Calculated properties

Calculations on tetragonal NaAgGa$_{2}$Te$_{4}$ (I$\bar{4}$) with AM05 yield a cell volume of 523.3 Å³, a number of atoms in the cell of 16 and a volume per atom of 32.71 Å³.
With PBEsol, we obtain for zeta-MnZn$_{13}$ a unit cell volume (Z = 2) of 390.6 Å³.
Calculations on orthorhombic Ta$_{2}$W$_{3}$Mo (Cmmm) with r2SCAN yield a unit cell volume of 394.3 Å³ and a number of atoms in the cell of 24.
With GFN1-xTB (tight binding), we obtain for monoclinic AlIn$_{4}$GaP$_{4}$As$_{2}$ (Cm) a cell volume (Z = 2) of 595.3 Å³.
Calculations on half-Heusler ScPdSb (F$\bar{4}$3m) with rSCAN yield a cell volume (12 atoms) of 255.1 Å³ and a volume per atom of 21.26 Å³.
Calculations on cubic HfNH (F$\bar{4}$3m) with AM05 yield a cell volume (Z = 4) of 119.5 Å³.
Calculations on B2 RuZr (Pm$\bar{3}$m) with PBEsol yield a volume of the unit cell (2 atoms) of 33.75 Å³.
With r²SCAN+U, we obtain for monoclinic Zn$_{2}$FeScO$_{5}$ (Pm) a conventional cell volume of 833.8 Å³ and a number of formula units Z of 8.
With PET-OMAD-S (machine-learned potential), we obtain for Rb3KBr4 (Pm-3m) a unit-cell volume of 311.8 Å³, a number of atoms in the cell of 8 and a volume per atom of 38.98 Å³.
Calculations on trigonal Al$_{2}$Ni (P$\bar{3}$m1) with PBEsol yield a volume of the unit cell of 40.55 Å³ and a number of atoms in the cell of 3.
Calculations on tetragonal Ba$_{3}$In$_{2}$O$_{6}$ (I4/mmm) with r2SCAN yield a volume of the conventional unit cell (Z = 2) of 382.8 Å³.
With r2SCAN, we obtain for rhombohedral InCrO$_{2}$ (R$\bar{3}$m) a unit cell volume (hexagonal axes, 12 atoms) of 152.1 Å³.